Computed values

Calculations on Ba₂InTeO₆ [#225] with r²SCAN yield a cell volume V of 594.4 Å³ and a number of formula units Z of 4.
Calculations on Sc₃Ru₂Ni [#123] with GGA-PBEsol yield a cell volume of 94.00 Å³ and a number of atoms in the cell of 6.
With BLYP, we obtain for GaC [P63/mmc] a unit cell volume (4 atoms) of 54.89 Å³.
With r²SCAN, we obtain for Ca2Pt7GaAs3 [I-4m2] a unit-cell volume (26 atoms) of 467.5 Å³.
Calculations on Cr4GaSiC2 [P-6m2] with GGA-PBEsol yield a unit cell volume (Z = 1) of 84.15 Å³ and a volume per atom of 10.52 Å³.
With HSE06+D3, we obtain for ilmenite-type NiTiO₃ (remark: D3 may have made this false) a volume of the unit cell (hexagonal axes) of 295.2 Å³ and a number of atoms in the cell of 30.
With PET-OMat-S (machine-learned potential), we obtain for SrAu2ZnSn [C2] a conventional cell volume of 722.1 Å³ and a number of atoms in the cell of 30.
Calculations on La₆NiAl₂ [#189] with r²SCAN yield a unit cell volume (Z = 1) of 264.7 Å³.
Calculations on Bi₃AlO₆ [#146] with PET-OMAD-S+D3(BJ) (machine-learned potential) yield a conventional cell volume (hexagonal axes, Z = 3) of 408.4 Å³.
Calculations on Mg3Pt2Sn4 [C2/m] with BEEF-vdW yield a unit cell volume of 397.6 Å³ and a number of atoms in the cell of 18.
With HSE06+D3, we obtain for Tl4Ta2S11 [P-1] a conventional cell volume (34 atoms) of 832.7 Å³ and a volume per atom of 24.49 Å³.
With EAM (force field), we obtain for Zr₂Co₂Cu [#71] a unit cell volume of 153.1 Å³ and a number of atoms in the cell of 10.
With revPBE+D3(BJ), we obtain for Cd₅Hg₃S₄Se₄ [#160] a volume of the unit cell (hexagonal axes) of 1299 Å³ and a number of atoms in the cell of 48.
With HSE06+D3, we obtain for InNHBr [#31] a unit-cell volume (Z = 2) of 125.8 Å³.
With GGA-PBE, we obtain for Eu₂PI₂ [#164] a volume of the unit cell of 188.4 Å³ and a number of atoms in the cell of 5.
With GGA-PBE, we obtain for BiVO₄ [#63] a volume of the conventional unit cell of 401.3 Å³, a number of atoms in the cell of 24 and a volume per atom of 16.72 Å³.
Calculations on GaAlN₂ [#160] with GGA-PBEsol yield a unit-cell volume (hexagonal axes) of 131.1 Å³ and a number of formula units Z of 3.
With rigid-ion Morse (force field), we obtain for SnGe₃O₈ [#12] a volume of the conventional unit cell of 240.0 Å³, a number of formula units Z of 2 and a volume per atom of 9.999 Å³.
With GGA-PBEsol, we obtain for BeZnSe2 [Pna21] a unit-cell volume of 310.5 Å³, a number of formula units Z of 4 and a volume per atom of 19.40 Å³.
Calculations on KLiMnS₂ [#119] with r²SCAN yield a conventional cell volume of 213.0 Å³, a number of formula units Z of 2 and a volume per atom of 21.30 Å³.
With r²SCAN, we obtain for Np3PuO8 [Pm-3m] a unit-cell volume of 159.4 Å³ and a number of formula units Z of 1.
Calculations on NaCaGd₂Y₃O₅Br₂Cl₄ [#8] with r²SCAN yield a cell volume (Z = 2) of 795.2 Å³ and a volume per atom of 22.09 Å³.
Calculations on Ba₃NiOs₂O₉ [#164] with r2SCAN+U yield a volume of the unit cell (Z = 1) of 196.2 Å³ and a volume per atom of 13.08 Å³.
Calculations on YCu₃O₃ [#13] with r²SCAN yield a unit-cell volume (Z = 10) of 979.3 Å³.